Computed values

r2SCAN+U gives tetragonal spinel Mn2FeO4 an elastic constant (C11) of 297 GPa, an elastic constant (C12) of 79.4 GPa, an elastic constant (C13) of 108 GPa, an elastic constant (C33) of 179 GPa, an elastic constant (C44) of 62.0 GPa and an elastic constant (C66) of 23.6 GPa.

r2SCAN meta-GGA gives PdCu3Ga8 intermetallic [Pm-3m, no. 221] an elastic constant (C11) of 122 GPa, an elastic constant (C12) of 83.2 GPa and an elastic constant (C44) of 44.5 GPa.

r2SCAN meta-GGA gives RuOF3 [P212121] an elastic constant (C44) of 44.7 GPa, an elastic constant (C55) of 54.7 GPa and an elastic constant (C66) of 35.3 GPa.

r2SCAN meta-GGA predicts that Sr3Ga3Al2 intermetallic [Cmcm, no. 63] has an elastic constant (C44) of 29.6 GPa, an elastic constant (C55) of 42.8 GPa and an elastic constant (C66) of 36.8 GPa.

r2SCAN meta-GGA gives Mg2C3 [Pnnm] an elastic constant (C44) of 27.1 GPa, an elastic constant (C55) of 40.0 GPa and an elastic constant (C66) of 107 GPa.

r2SCAN+rVV10 gives AgSeO3 [C2/m, no. 12] (remark: elastically unstable) an elastic constant (C11) of 26.8 GPa, an elastic constant (C12) of 23.8 GPa, an elastic constant (C13) of 23.2 GPa, an elastic constant (C22) of 84.5 GPa, an elastic constant (C23) of 16.0 GPa and an elastic constant (C33) of 38.9 GPa.

r2SCAN+rVV10 predicts that the lanthanum yttrium antimonide La3YSb2 [Immm, no. 71] has an elastic constant (C44) of 29.3 GPa, an elastic constant (C55) of 26.1 GPa and an elastic constant (C66) of 44.8 GPa.

r2SCAN+rVV10 and r2SCAN predicts that the silver aluminum selenide AgAl5Se8 [P-42m, no. 111] has an elastic constant (C11) of 68.0 GPa, an elastic constant (C12) of 44.4 GPa, an elastic constant (C13) of 27.9 GPa, an elastic constant (C33) of 49.8 GPa, an elastic constant (C44) of 17.4 GPa and an elastic constant (C66) of 42.4 GPa.

r2SCAN meta-GGA gives calcium hydroxychloride (Ca(OH)Cl) [P6_3mc, no. 186] an elastic constant (C11) of 87.9 GPa, an elastic constant (C12) of 37.4 GPa, an elastic constant (C13) of 30.0 GPa, an elastic constant (C33) of 56.4 GPa and an elastic constant (C44) of 20.6 GPa.

r2SCAN+U gives Na3FeO3 [P21/c] an elastic constant (C11) of 119 GPa, an elastic constant (C12) of 38.3 GPa, an elastic constant (C13) of 40.5 GPa, an elastic constant (C22) of 101 GPa, an elastic constant (C23) of 55.0 GPa and an elastic constant (C33) of 118 GPa.

r2SCAN+U predicts that NaCo(SO4)F·2H2O [P21/m] has an elastic constant (C11) of 79.2 GPa, an elastic constant (C12) of 34.5 GPa, an elastic constant (C13) of 31.3 GPa, an elastic constant (C22) of 94.7 GPa, an elastic constant (C23) of 32.6 GPa and an elastic constant (C33) of 77.2 GPa.

r2SCAN meta-GGA gives the calcium copper rhodium oxide Ca5Cu2Rh2O12 [P1, no. 1] an elastic constant (C44) of 32.2 GPa, an elastic constant (C55) of 47.8 GPa, an elastic constant (C66) of 52.1 GPa, an elastic constant (C14) of 17.4 GPa, an elastic constant (C15) of 0.5 GPa and an elastic constant (C16) of 0.1 GPa.

r2SCAN meta-GGA gives Pd8Si2Te [C2/m] an elastic constant (C44) of 70.2 GPa, an elastic constant (C55) of 33.1 GPa, an elastic constant (C66) of 75.0 GPa, an elastic constant (C15) of -15.5 GPa, an elastic constant (C25) of -0.3 GPa and an elastic constant (C35) of -1.8 GPa.

r2SCAN meta-GGA gives the bismuth magnesium manganese oxide BiMgMnO6 [P-1, no. 2] an elastic constant (C44) of 68.5 GPa, an elastic constant (C55) of 66.4 GPa, an elastic constant (C66) of 79.7 GPa, an elastic constant (C14) of 7.4 GPa, an elastic constant (C15) of -4.9 GPa and an elastic constant (C16) of -7.8 GPa.

r2SCAN meta-GGA gives La4Rh2Au5 [P2/m] an elastic constant (C44) of 23.7 GPa, an elastic constant (C55) of 23.5 GPa, an elastic constant (C66) of 23.0 GPa, an elastic constant (C15) of -11.5 GPa, an elastic constant (C25) of -0.6 GPa and an elastic constant (C35) of -12.6 GPa.

r2SCAN meta-GGA predicts that the silver copper rhodium oxide Ag3CuRh2O6 [C2/m, no. 12] has an elastic constant (C11) of 219 GPa, an elastic constant (C12) of 94.0 GPa, an elastic constant (C13) of 118 GPa, an elastic constant (C22) of 220 GPa, an elastic constant (C23) of 118 GPa and an elastic constant (C33) of 357 GPa.

r2SCAN+rVV10 predicts that C13H16N2O3 [P-1] has an elastic constant (C24) of 5.1 GPa, an elastic constant (C25) of -7.3 GPa, an elastic constant (C26) of -3.7 GPa, an elastic constant (C34) of 4.7 GPa, an elastic constant (C35) of -3.5 GPa and an elastic constant (C36) of -4.0 GPa.

r2SCAN meta-GGA predicts that V6MoIr intermetallic [Amm2, no. 38] has an elastic constant (C11) of 335 GPa, an elastic constant (C12) of 152 GPa, an elastic constant (C13) of 217 GPa, an elastic constant (C22) of 383 GPa, an elastic constant (C23) of 158 GPa and an elastic constant (C33) of 343 GPa.

r2SCAN+rVV10 predicts that C14H12CdN4OS2 [C2/c, no. 15] has an elastic constant (C11) of 35.7 GPa, an elastic constant (C12) of 17.5 GPa, an elastic constant (C13) of 19.5 GPa, an elastic constant (C22) of 24.0 GPa, an elastic constant (C23) of 13.8 GPa and an elastic constant (C33) of 27.4 GPa.

r2SCAN meta-GGA predicts that NiRh2Se4 [C2/m] has an elastic constant (C44) of 63.0 GPa, an elastic constant (C55) of 43.6 GPa, an elastic constant (C66) of 29.0 GPa, an elastic constant (C15) of -17.7 GPa, an elastic constant (C25) of 9.6 GPa and an elastic constant (C35) of -3.0 GPa.

r2SCAN meta-GGA predicts that CsLuP2O7 [P2_1/c, no. 14] has an elastic constant (C44) of 21.8 GPa, an elastic constant (C55) of 23.9 GPa, an elastic constant (C66) of 52.7 GPa, an elastic constant (C15) of 5.4 GPa, an elastic constant (C25) of 5.1 GPa and an elastic constant (C35) of 1.1 GPa.

r2SCAN meta-GGA predicts that Ag2Zn7Ga2 [C2/m] has an elastic constant (C44) of 11.1 GPa, an elastic constant (C55) of 27.6 GPa, an elastic constant (C66) of 25.3 GPa, an elastic constant (C15) of 14.4 GPa, an elastic constant (C25) of -0.1 GPa and an elastic constant (C35) of -4.6 GPa.

r2SCAN meta-GGA gives the scandium magnesium tin carbide Sc2MgSnC [P4/mmm, no. 123] an elastic constant (C11) of 223 GPa, an elastic constant (C12) of 37.4 GPa, an elastic constant (C13) of 45.0 GPa, an elastic constant (C33) of 185 GPa, an elastic constant (C44) of 83.4 GPa and an elastic constant (C66) of 85.0 GPa.

r2SCAN meta-GGA gives the terbium iron phosphide Tb2Fe12P7 [Pm, no. 6] an elastic constant (C44) of 91.1 GPa, an elastic constant (C55) of 86.7 GPa, an elastic constant (C66) of 87.8 GPa, an elastic constant (C15) of 8.1 GPa, an elastic constant (C25) of -7.9 GPa and an elastic constant (C35) of 2.1 GPa.